Q: What does r2SCAN meta-GGA give for MnNiP in Pnma?
A: The net magnetization is 0.00 μ_B/atom.

Q: What does r²SCAN+rVV10 give for Sb2Te3(0001) [R-3m] with a Ti(0001) [P6_3/mmc] overlayer?
A: The shortest interfacial contact distance is 2.58 Å and the interfacial dipole shift is 0.352 eV.

Task: estimate the r²SCAN+rVV10 result for ordered K1.5Na0.5TlBr3 in C2/m, #12.
Answer: 3p orbital population per K atom (occupied states) 6.0, occupied K 3p band centre relative to the VBM -12.28 eV, 6s orbital population per Tl atom (occupied states) 1.9, occupied Tl 6s band centre relative to the VBM -3.24 eV, 6p orbital population per Tl atom (occupied states) 0.8 and 4p orbital population per Br atom (occupied states) 5.6

Task: estimate the r2SCAN meta-GGA result for MoO3 (molybdic oxide) in Pc, #7.
Answer: calculated band gap of the nonpolar reference structure 1.86 eV

Task: estimate the r2SCAN meta-GGA result for La8RhGa2 in C2/m, #12.
Answer: stiffness coefficient c46 5.5 GPa

Q: What does r²SCAN+rVV10 with HSE06 band edges give for IrAs3(100) [Im-3] contacted by ZrSi2(010) [Cmcm] (remark: this method failed a lab check: a barrier's change between two metals on one substrate)?
A: The n-type barrier height is 1.04 eV and the p-type barrier height is -0.31 eV.

Q: What does r2SCAN meta-GGA give for Hf4CN3 in Pm-3m, #221?
A: The electronic density of states N(EF) with SO coupling is 0.26 per eV per atom and the SOC-corrected cohesive energy is 7.48 eV/atom.

Q: What does AM05 give for VAgZn2 in P4/mmm, #123?
A: The atomic volume is 14.2 Å³/atom.

Task: estimate the r2SCAN meta-GGA result for BaPd2Ag10 in Fmmm, #69.
Answer: unscreened intraband plasma energy 4.83 eV, lowest unscreened intraband plasma energy over electric-field directions 4.56 eV, −ε1/ε2 at 633 nm 1.1, solar absorptance αs (opaque) 30 %, visible transmittance T_vis at a film thickness of 10 nm 42 % and hyperbolic window width 0.00 eV

Q: What does r²SCAN, intrinsic part, bands filled at 300 K give for 211 MAX phase chromium aluminium carbide?
A: The spin Hall conductivity σSH from the r2SCAN meta-GGA is -68 ħ/e S/cm and the σSH (r2SCAN, spin ∥ spin current) is 22 ħ/e S/cm.

Task: estimate the r²SCAN+rVV10 result for Ba2La4Sb3N2 in I4/mmm, #139.
Answer: Drude plasma frequency 1.71 eV, root-mean-square Fermi velocity 3.54 ×10⁵ m/s, λ × ρ0 63.1 ×10⁻¹⁶ Ω m², lowest free-carrier plasma energy 0.39 eV, maximum Drude plasma frequency 2.08 eV and resistivity scaling figure of merit ρλ for the best axis 43.1 ×10⁻¹⁶ Ω m²

Q: What does r²SCAN+rVV10 with HSE06 band edges give for SrF2(111) [Fm-3m] contacted by Ta2C(0001) [P-3m1] (remark: this method failed a lab check: a barrier's change between two metals on one substrate)?
A: The n-type barrier height is 2.86 eV and the p-type barrier height is 6.21 eV.

Q: What does r2SCAN meta-GGA give for AuAl6Si2 in P-62m, #189?
A: The atomic volume is 16.5 Å³/atom.

Task: estimate the HSE06 hybrid DFT result for Al on Sc's site next to interstitial H in cubic Sc2O3 in Ia-3.
Answer: defect magnetic moment μ in the q = +1 state 0 μ_B

Q: What does r²SCAN+rVV10 give for BaTe2 (barium ditelluride) in I4/mcm, #140?
A: The stiffness coefficient c11 is 51.9 GPa, the stiffness coefficient c12 is 32.5 GPa, the stiffness coefficient c13 is 20.8 GPa, the stiffness coefficient c33 is 49.9 GPa, the stiffness coefficient c44 is 19.4 GPa and the stiffness coefficient c66 is 31.1 GPa.

Q: What does r2SCAN meta-GGA give for Y5Ni2In4 in Pbam, #55?
A: The avg. Bader vol. (Y) is 17.2 Å³, the avg. Bader vol. (Ni) is 22.1 Å³ and the avg. Bader vol. (In) is 31.7 Å³.

Q: What does r2SCAN meta-GGA give for Cs2(UO2)2(SeO4)3 in P-42_1m, #113?
A: The 5p orbital population per Cs atom (occupied states) is 6.0, the occupied Cs 5p band centre relative to the VBM is -5.43 eV, the 6d orbital population per U atom (occupied states) is 1.7, the occupied U 6d band centre relative to the VBM is -3.21 eV, the 5f orbital population per U atom (occupied states) is 2.6 and the occupied U 5f band centre relative to the VBM is -1.47 eV.

Task: estimate the HSE06 hybrid DFT result for the Gd11Y5O24(110) surface in C2, #5 (YO3 termination above 2 Gd, from the bulk band edges).
Answer: surface IP 5.56 eV

Q: What does r2SCAN meta-GGA give for Ba2MgIn4Al3 in P-4m2?
A: The EFG tensor eigenvalue Vzz for Ba is 3.83 ×10²¹ V/m², the Ba quadrupolar asymmetry parameter ηQ is 0.73, the Ba quadrupolar coupling magnitude is 21.9 MHz, the highest ν_NQR(Ba) is 11.9 MHz, the EFG tensor eigenvalue Vzz for Mg is -1.19 ×10²¹ V/m² and the Mg quadrupolar asymmetry parameter ηQ is 0.00.

Task: estimate the r2SCAN meta-GGA result for La2Ru2GaSn in Cm, #8.
Answer: stiffness coefficient c44 41.0 GPa, stiffness coefficient c55 32.5 GPa, stiffness coefficient c66 51.7 GPa, stiffness coefficient c15 3.6 GPa, stiffness coefficient c25 3.4 GPa and stiffness coefficient c35 -27.7 GPa

Task: estimate the r²SCAN+U shifted to the HSE06 gap result for MnSeO3 (manganese(II) selenite) in Pnma, #62.
Answer: long-wavelength refractive index 1.98, electronic dielectric constant 3.93, refractive index at 589 nm 2.02, long-wavelength birefringence 0.142, birefringence (λ = 589 nm) 0.151 and Abbe value 33

Task: estimate the r2SCAN meta-GGA result for Co2FeGa in Fm-3m, #225 (absolute temperature 600 K) (remark: metallic, and in good metals electrons carry most of the heat; by PBEsol, their part is 120 W/(m K) at 300 K; the lattice part leaves out scattering by electrons, so may be too high).
Answer: lattice component of thermal conductivity (κl) 14 W/(m K), phonon thermal conductivity of the isotopically pure crystal 15 W/(m K), phonon thermal conductivity κph in grains of size 100 nm 12 W/(m K), lattice contribution to the thermal diffusivity 4.1 mm²/s, heat capacity at constant volume (Cv) 3.55 MJ/(m³ K) and anharmonic phonon linewidth as a percentage of phonon frequency (weighted by heat capacity) 0.96

Q: What does r2SCAN meta-GGA give for CaPtF6 in P-31c (at 300 K)?
A: The lattice component of thermal conductivity (κl) is 2.1 W/(m K), the phonon thermal conductivity of the isotopically pure crystal is 2.1 W/(m K), the phonon thermal conductivity κph in grains of size 100 nm is 1.9 W/(m K), the lattice contribution to the thermal diffusivity is 0.89 mm²/s, the heat capacity at constant volume (Cv) is 2.36 MJ/(m³ K) and the anharmonic phonon linewidth as a percentage of phonon frequency (weighted by heat capacity) is 4.5.

Q: What does HSE06 hybrid DFT give for Y2AlF9 in P-3m1, #164?
A: The calculated electronic band gap is 9.37 eV.

Task: estimate the r2SCAN meta-GGA result for VCo in Pm-3m, #221.
Answer: ΔHf -0.15 eV/atom

Q: What does r²SCAN shifted to the HSE06 gap give for BiAmO3 in C2/m, #12?
A: The long-wavelength refractive index is 2.27, the electronic dielectric constant is 5.16, the refractive index at 589 nm is 2.49, the long-wavelength birefringence is 0.113, the birefringence (λ = 589 nm) is 0.171 and the direct absorption onset at α = 1 μm⁻¹ is 2.03 eV.

Task: estimate the r2SCAN meta-GGA result for Ruddlesden–Popper Sr4Cr3O10 (biaxially strained by -1.6% in the (001) plane) (remark: not the ground state).
Answer: atomic volume 11.9 Å³/atom

Task: estimate the r2SCAN meta-GGA result for Y2FeGaC in P4/mmm, #123.
Answer: CIE L* 76, CIELAB a* (+ red, − green) -1, color parameter b* 2 and chroma (C*ab) 2

Task: estimate the r2SCAN meta-GGA result for LaPt2AlSi in P4/nmm, #129.
Answer: unscreened intraband plasma energy 4.60 eV, lowest unscreened intraband plasma energy over electric-field directions 3.20 eV, lowest volume plasmon energy Ep 15.31 eV, −ε1/ε2 at 633 nm 0.36, solar absorptance αs (opaque) 40 % and visible transmittance T_vis at a film thickness of 10 nm 41 %

Task: estimate the r²SCAN+rVV10 with HSE06 band edges result for S on P's site in Ba3Sn2P4 in P21/c (site 4e at 0.07 0.68 0.2) (remark: further charges may be stable).
Answer: (−1/+1) charge transition level above the VBM 1.22 eV and (−1/+1) charge transition level below the CBM 0.12 eV

Task: estimate the r2SCAN meta-GGA result for ZrMnPt6 in P4/mmm, #123.
Answer: imaginary part of the interband dielectric function at 3 eV 25 and imaginary part of the interband dielectric function at 5 eV 8.2

Q: What does HSE06 hybrid DFT give for a random solid solution of AlSb1−xPx (x = 0.891) in F-43m, #216?
A: The calculated Eg^SOC is 1.93 eV, the calculated band-gap bowing is 2.96 eV and the optical bowing coefficient including spin–orbit interaction is 3.39 eV.